Zn₃Se₂S [Cmc2₁] was studied in DFT-LDA, where its volume of the conventional unit cell equals 505.2 Å³ and its number of atoms in the cell equals 24.
Within r2SCAN meta-GGA, AlPO3Se [P1] is found to have a volume of the conventional unit cell of 108.0 Å³ and a number of atoms in the cell of 6.
Within r2SCAN meta-GGA, Gd₃CuAl₅ [P-62m] is found to have a volume of the conventional unit cell (9 atoms) of 186.3 Å³.
AlBNAs [P3m1] was studied in DFT-LDA, where its volume of the conventional unit cell equals 112.0 Å³ and its number of atoms in the cell equals 8.
Within GAM, Pt₂CuAl [Fm-3m] is found to have a volume of the conventional unit cell (16 atoms) of 227.6 Å³ and a volume per atom of 14.22 Å³.
Al₃Ga [Pm-3m] was studied in MACE-MPA-0 (machine-learned potential), where its volume of the conventional unit cell equals 66.98 Å³, its number of formula units Z equals 1 and its volume per atom equals 16.75 Å³.
Ti₃TlC₂ [P6₃/mmc] was studied in r2SCAN meta-GGA, where its volume of the conventional unit cell equals 162.4 Å³, its number of atoms in the cell equals 12 and its volume per atom equals 13.53 Å³.
PbZrO₄ [I4₁/a] was studied in r2SCAN meta-GGA, where its volume of the conventional unit cell (Z = 4) equals 292.3 Å³ and its volume per atom equals 12.18 Å³.
vacancy-ordered double perovskite Cs2SnBr6 [Fm-3m] was studied in DFT (PBE), where its volume of the conventional unit cell (Z = 4) equals 1425 Å³.
Within DFT (PBE), B1 GaN is found to have a volume of the conventional unit cell of 78.04 Å³ and a number of atoms in the cell of 8.
Within HSE06+D3, Zn₂TeS [R3m] is found to have a volume of the conventional unit cell (hexagonal axes, 12 atoms) of 279.0 Å³.
Within r2SCAN meta-GGA, Zr₃In₂N [P4₁32] is found to have a volume of the conventional unit cell of 438.5 Å³ and a number of atoms in the cell of 24.
Sr3Co2MoO9 [P63/mmc] was studied in PBE+U, where its volume of the conventional unit cell equals 358.8 Å³, its number of atoms in the cell equals 30 and its volume per atom equals 11.96 Å³.
Within MACE-MPA-0 (machine-learned potential), Ti₃Rh₂Pd [P4/mmm] is found to have a volume of the conventional unit cell (Z = 1) of 91.31 Å³.
SnGeO4 [Cmmm] was studied in HSE06 hybrid DFT, where its volume of the conventional unit cell equals 127.5 Å³ and its number of formula units Z equals 2.
Within r2SCAN+U, Ni₂FeCrO₅ [C2/m] is found to have a volume of the conventional unit cell (36 atoms) of 364.0 Å³.